Computed values

We ran MACE-MPA-0 (machine-learned potential) on 2H-aluminum monophosphide and found that its cell volume (4 atoms) is 83.18 Å³ and its volume per atom is 20.80 Å³.
We ran LDA on SiGe [P3m1, no. 156] and found that its unit cell volume is 167.3 Å³ and its number of formula units Z is 4.
When ZnAlCl<sub>4</sub> [P-1, no. 2] is calculated with SevenNet-l3i5+D3(BJ) (machine-learned potential), the conventional cell volume (12 atoms) is 322.0 Å³ and the volume per atom is 26.84 Å³.
When La5Ag2Sb [I4/mcm] is calculated with r²SCAN+rVV10, the conventional cell volume (32 atoms) is 974.4 Å³ and the volume per atom is 30.45 Å³.
We ran WC on BaBF<sub>5</sub> [Pmn2<sub>1</sub>, no. 31] and found that its conventional cell volume is 185.2 Å³ and its number of atoms in the cell is 14.
When Sr<sub>2</sub>CoRuO<sub>6</sub> [P1, no. 1] is calculated with r²SCAN, the unit cell volume (20 atoms) is 246.4 Å³ and the volume per atom is 12.32 Å³.
When Au<sub>2</sub>ZnGa<sub>8</sub> [C2/m, no. 12] is calculated with r²SCAN, the unit cell volume is 412.9 Å³, the number of atoms in the cell is 22 and the volume per atom is 18.77 Å³.
We ran r²SCAN on CeIn<sub>2</sub>Bi [P4/mmm, no. 123] and found that its volume of the conventional unit cell is 111.3 Å³ and its number of formula units Z is 1.
When ScTaGe [P4/nmm, no. 129] is calculated with r²SCAN+rVV10, the unit cell volume is 112.7 Å³ and the number of formula units Z is 2.
When GeSiO4 [P-421m] is calculated with MACE-MPA-0 (machine-learned potential), the unit cell volume is 106.4 Å³ and the number of formula units Z is 2.
When BaLu2O4 [Fd-3m] is calculated with PET-OMat-S (machine-learned potential), the unit cell volume (56 atoms) is 947.2 Å³.
When ScNiGa<sub>5</sub> [P4/mmm, no. 123] is calculated with PET-OMat-S (machine-learned potential), the cell volume V is 115.8 Å³, the number of formula units Z is 1 and the volume per atom is 16.54 Å³.
When ZrHf<sub>3</sub>C<sub>4</sub> [Cmmm, no. 65] is calculated with HSE, the conventional cell volume (16 atoms) is 201.6 Å³.
When Bi2S2Te [I4/mmm] is calculated with r²SCAN, the unit cell volume (Z = 2) is 279.3 Å³.
When BaMgAg<sub>2</sub>In [I-4m2, no. 119] is calculated with HSE, the volume of the unit cell is 272.0 Å³ and the number of formula units Z is 2.
We ran r²SCAN on W<sub>2</sub>Fe<sub>3</sub>Ir<sub>4</sub> [C2/m, no. 12] and found that its volume of the unit cell (Z = 2) is 249.7 Å³ and its volume per atom is 13.87 Å³.
We ran MACE-MPA-0+D3(BJ) (machine-learned potential) on AgH<sub>4</sub>AsO<sub>4</sub> [P2/m, no. 10] and found that its unit-cell volume is 102.0 Å³ and its number of atoms in the cell is 10.
When Ti4NiZn [P4/mmm] is calculated with PET-OMat-S (machine-learned potential), the unit-cell volume is 92.89 Å³ and the number of atoms in the cell is 6.
When RbH<sub>2</sub>I [Pmmn, no. 59] is calculated with BEEF-vdW (remark: doubtful: it relaxed to a cell whose proportions differ from the given one's by over 8%), the volume of the unit cell is 268.6 Å³, the number of formula units Z is 2 and the volume per atom is 33.57 Å³.
When C<sub>14</sub>H<sub>4</sub>S<sub>12</sub> [P2<sub>1</sub>, no. 4] is calculated with rVV10, the unit cell volume is 944.2 Å³, the number of formula units Z is 2 and the volume per atom is 15.74 Å³.
We ran rev-vdW-DF2 on Mo<sub>3</sub>PtS<sub>7</sub>Te [Pm, no. 6] and found that its conventional cell volume is 238.3 Å³ and its number of formula units Z is 1.
When SnPbMg<sub>2</sub>Se<sub>2</sub>Te<sub>2</sub> [P3m1, no. 156] is calculated with GGA-PBEsol, the cell volume (Z = 1) is 246.5 Å³.
We ran r²SCAN+rVV10 on KPtBi [P-6m2, no. 187] and found that its conventional cell volume (Z = 1) is 92.67 Å³ and its volume per atom is 30.89 Å³.
We ran GGA-PBE on B19 AuCd [Pmma, no. 51] and found that its conventional cell volume (4 atoms) is 77.64 Å³.